Simulation summary

Calculations on Li4RhSbO6 (C2) (at 300 K) with r2SCAN yield a median phonon mean free path for heat conduction of 21 nm, a median group velocity of heat-carrying phonons of 3.8 km/s and a median relaxation time τ of the heat carriers of 5.1 ps.
With r2SCAN, we obtain for orthorhombic TaRuRhPt (Pmmm, No. 47) a ΔEf of -0.62 eV per atom.
With r2SCAN, we obtain for rhombohedral Na3Nd5Se8 (R-3m, No. 166) a B0 of 52 GPa.
In the lab, CrCl3 (C2/m) shows a formation enthalpy of -136.2 kcal/mol (violet form). With HSE06+D3, we obtain for CrCl3 (C2/m) (remark: D3 may have made this false) a ΔEf of -1.57 eV per atom.
With r2SCAN, we obtain for NpAl4 (Imma) a density of states at the Fermi level of 0.28 per eV per atom.
Calculations on monoclinic InSb3Se6 (P21/m, No. 11) with r²SCAN+rVV10 yield a B0 of 27 GPa.
With r²SCAN+rVV10 and r²SCAN, we obtain for tetragonal K4Ru2OCl10 (I4/mmm, No. 139) an average LO phonon energy of 18 meV.
Calculations on Ir2CuTa (Fm-3m) with HSE06 yield a B0 of 287 GPa.
Calculations on rhombohedral Cd2TeSe (R3m, No. 160) with HSE06 + spin-orbit coupling yield an intrinsic Seebeck coefficient at 600 K with DOS scattering of -650 uV/K and an intrinsic Seebeck coefficient at 900 K with DOS scattering of -445 uV/K.
Calculations on tetragonal Y2InGe2 (P4/mbm, No. 127) with r2SCAN yield a density of states at the Fermi level of 0.45 per eV per atom.
With r²SCAN+rVV10, we obtain for I-42d CuInS2(110) on I-42d ZnGeP2(110) (remark: not checked against measurements) a valence band offset Ev(film) − Ev(substrate) of 0.13 eV and a conduction band offset Ec(film) − Ec(substrate) of -0.91 eV.
Calculations on CB electrons in tetragonal CaC2 (I4/mmm, No. 139) with r²SCAN + spin-orbit coupling yield a Seebeck coefficient (1e+18 cm⁻³ doping, 300 K) of -474 uV/K, a Seebeck coefficient (1e+19 cm⁻³ doping, 300 K) of -279 uV/K, a Seebeck coefficient (1e+20 cm⁻³ doping, 300 K) of -109 uV/K and a Seebeck coefficient (1e+21 cm⁻³ doping, 300 K) of -26 uV/K.
Calculations on orthorhombic RbGe3As3 (Pnma, No. 62) with r²SCAN+rVV10 yield a ΔE_hull of 0.0 meV atom⁻¹, a crystal binding energy relative to isolated atoms of 3.43 eV per atom and a mass per unit volume of 4.80 g/cm³.
With r2SCAN, we obtain for hexagonal Sc2CuAs2 (P63/mmc, No. 194) a B0 of 102 GPa.
Calculations on Sn5Se3Te2 (Immm) with WC (remark: without LO-TO splitting) yield a highest Γ-point phonon frequency of 146 cm-1.
With SevenNet-l3i5 (machine-learned potential), we obtain for tetragonal Ni2PdIn (P4/mmm, No. 123) a lowest zone-centre optic mode frequency (negative when imaginary) of 112.6 cm-1.
With r²SCAN+rVV10 with HSE06 band edges, we obtain for the lutetium nitride (100) (Fm-3m)/molybdenum diselenide (0001) (P63/mmc) interface a valence band offset Ev(film) − Ev(substrate) of 0.690 eV and a conduction band offset Ec(film) − Ec(substrate) of 0.353 eV.
Calculations on trigonal BaInSb (P3m1, No. 156) with r²SCAN+rVV10 yield an average volume per atom of 35.8 Å3/atom.
Calculations on monoclinic Ga5P2As3 (Cm, No. 8) (6 GPa) with r2SCAN yield a lowest zone-centre optic mode frequency (negative when imaginary) of 72.50 cm-1.
With HSE06, we obtain for Al3N2As (P3m1) an average volume per atom of 13.7 Å3/atom.
With MS2, we obtain for hexagonal Ta4SnC2Se (P-6m2, No. 187) an electronic density of states near the Fermi level (within about 0.2 eV) of 0.375 states/eV per atom.
Calculations on C49 HfGe2 (-1.5% (010) biaxial strain) with r2SCAN yield a lowest zone-centre optic mode frequency (negative when imaginary) of 79.83 cm-1.
Calculations on monoclinic RbYb(SO4)2 (P2/c, No. 13) with r2SCAN yield an n-type DOS effective mass of 22 m_0, a CB effective density of states at 300 K of 2.7e+21 cm^-3, a CB1–CB2 separation within the CBM spin channel of 0.00 eV, a mh of 19 m_0, a m*_DOS,h of 8.6 m_0 and an effective density of states in the valence band at 300 K of 6.3e+20 cm^-3.
Calculations on rhombohedral Y3MgZn4 (R-3m, No. 166) with r2SCAN yield an imaginary part of the dielectric constant due to interband transitions at 0.5 eV of 88, an imaginary part of the dielectric constant due to interband transitions at 0.75 eV of 31, an imaginary part of the dielectric constant due to interband transitions at 1 eV of 21, an imaginary part of the dielectric constant due to interband transitions at 1.25 eV of 17, an imaginary part of the dielectric constant due to interband transitions at 1.5 eV of 16 and an imaginary part of the dielectric constant due to interband transitions at 2 eV of 19.